Within DFT (r2SCAN), Be4Li2NaKP4 in C2/m is found to have a lowest Γ-point phonon frequency excluding acoustic modes (imaginary reported as negative) of 100.2 cm⁻¹, an orientationally averaged electronic relative permittivity εr,∞ of 6.999 and a long-wavelength index of refraction (isotropic average) of 2.646.

Within MACE-MPA-0 (machine-learned potential), CaFeO2 in P4/mmm is found to have a lowest Γ-point phonon frequency excluding acoustic modes (imaginary reported as negative) of 17.93 cm⁻¹.

Within DFT (r2SCAN), ScYSi in I4/mmm is found to have a lowest Γ-point phonon frequency excluding acoustic modes (imaginary reported as negative) of 119.4 cm⁻¹.

In2Ba3As3P in C2 was studied in DFT-PBEsol, where its lowest Γ-point phonon frequency excluding acoustic modes (imaginary reported as negative) equals 38.33 cm⁻¹.

Within hybrid DFT (HSE06), ordered AlAs0.2Sb0.8 in R3m is found to have a lowest Γ-point phonon frequency excluding acoustic modes (imaginary reported as negative) of 41.21 cm⁻¹.

Within rVV10, In2Ga2Se3Te in Cm is found to have a lowest Γ-point phonon frequency excluding acoustic modes (imaginary reported as negative) of 40.73 cm⁻¹.

Within PET-OMAD-S (machine-learned potential), ScAlTa2O8 in P2/m is found to have a lowest Γ-point phonon frequency excluding acoustic modes (imaginary reported as negative) of 48.97 cm⁻¹.

Within DFT-PBEsol, K2NiF4-type barium orthostannate (-1.6% (001) biaxial strain) is found to have a lowest Γ-point phonon frequency excluding acoustic modes (imaginary reported as negative) of 91.56 cm⁻¹, an orientationally averaged electronic relative permittivity εr,∞ of 4.388, a long-wavelength index of refraction (isotropic average) of 2.095 and a birefringence (ne − no) of 0.034.

Within DFT (r2SCAN), Sc2InAl2N5 in C2/m (-1% biaxial strain in the (001) plane) is found to have a lowest Γ-point phonon frequency excluding acoustic modes (imaginary reported as negative) of 171.0 cm⁻¹, an orientationally averaged electronic relative permittivity εr,∞ of 7.006 and a long-wavelength index of refraction (isotropic average) of 2.647.

Within DFT-PBEsol, K2FrI2Br in Cm is found to have a lowest Γ-point phonon frequency excluding acoustic modes (imaginary reported as negative) of 22.69 cm⁻¹, an orientationally averaged electronic relative permittivity εr,∞ of 2.913 and a long-wavelength index of refraction (isotropic average) of 1.707.

Within rVV10, CdI2-type silicon disulfide in P-3m1 (+1.5% (0001) biaxial strain) is found to have a lowest Γ-point phonon frequency excluding acoustic modes (imaginary reported as negative) of 219.8 cm⁻¹.

Within hybrid DFT (HSE06), MoNb5 in Cmmm (uniaxial strain ε = -3.6% along [010]) (remark: doubtful: differences from other cells or methods may come from unequal k-meshes, smearings or other settings) is found to have a lowest Γ-point phonon frequency excluding acoustic modes (imaginary reported as negative) of 125.8 cm⁻¹.